DFT results

Compound	Symmetry	Functional	Result
tetragonal Pd2CuIn	I4/mmm	r2SCAN+rVV10	cell volume 120.2 Å³; number of atoms in the cell 8
trigonal GeSi3C3Sn	P3m1	PET-OMAD-S (machine-learned potential)	conventional cell volume (Z = 1) 111.2 Å³